Simulation summary

* SnO$_2$ (space group P2/m, #10): LDA static k value 9.8 [experiment: SnO2 (P42/mnm): static permittivity 9 (ceramic)]